Calculated properties

Crystal; Symmetry; Functional; Result
La2Ir3Ge5; Ibam, #72; r²SCAN; "C11 235 GPa; C12 102 GPa; C13 107 GPa; C22 237 GPa; C23 94.9 GPa; C33 194 GPa"
Hf2ON2; P1, #1; r²SCAN; "C44 107 GPa; C55 104 GPa; C66 105 GPa; C14 0.4 GPa; C15 -1.0 GPa; C16 -0.9 GPa"
Co7Pt3; C2/m, #12; r²SCAN; C46 -8.4 GPa
Sr4GaAs4; P4_2/nmc, #137; r²SCAN+rVV10; "C11 75.3 GPa; C12 42.6 GPa; C13 25.4 GPa; C33 83.7 GPa; C44 20.4 GPa; C66 36.9 GPa"
CaYPd2Ga2; P-3m1, #164; r²SCAN; "C11 133 GPa; C12 89.2 GPa; C13 51.3 GPa; C33 70.2 GPa; C44 29.3 GPa; C14 1.3 GPa"
InCr5S8; C2/m, #12; r²SCAN; "C11 106 GPa; C12 30.7 GPa; C13 38.6 GPa; C22 153 GPa; C23 37.1 GPa; C33 103 GPa"
diindium pentatelluride(I); -; r²SCAN+rVV10; "C11 48.8 GPa; C12 13.6 GPa; C13 11.4 GPa; C22 32.2 GPa; C23 9.1 GPa; C33 28.3 GPa"
YFeSi2; P2_1/m, #11; r²SCAN; "C44 82.5 GPa; C55 66.0 GPa; C66 82.0 GPa; C15 -7.1 GPa; C25 21.0 GPa; C35 -20.3 GPa"
ErMgAg; P-62m, #189; r²SCAN; "C11 85.9 GPa; C12 46.3 GPa; C13 60.9 GPa; C33 72.9 GPa; C44 37.5 GPa"
Y2Co2Ge2C; C2/m, #12; r²SCAN; "C44 100 GPa; C55 60.0 GPa; C66 65.7 GPa; C15 4.3 GPa; C25 10.2 GPa; C35 -23.6 GPa"
Ag4AuZn5; P4/mmm, #123; r²SCAN; "C11 116 GPa; C12 113 GPa; C13 109 GPa; C33 125 GPa; C44 60.7 GPa; C66 64.0 GPa"
RbRuF6 (rubidium hexafluororuthenate(V)); R-3m, #166; r²SCAN; "C11 39.4 GPa; C12 15.3 GPa; C13 6.6 GPa; C33 38.0 GPa; C44 4.1 GPa; C14 -0.8 GPa"
LaCu3Si2; C2/m; r²SCAN; C46 2.0 GPa
Y2Ni3IrGa4; P-4m2, #115; r²SCAN; "C11 179 GPa; C12 92.7 GPa; C13 116 GPa; C33 168 GPa; C44 51.3 GPa; C66 49.1 GPa"
MoPd5Zn4; P4/mmm, #123; r²SCAN; "C11 296 GPa; C12 91.9 GPa; C13 146 GPa; C33 224 GPa; C44 98.0 GPa; C66 55.7 GPa"
La2ZrSe5; Pnma, #62; r²SCAN+rVV10; "C11 92.5 GPa; C12 64.6 GPa; C13 34.1 GPa; C22 139 GPa; C23 63.5 GPa; C33 116 GPa"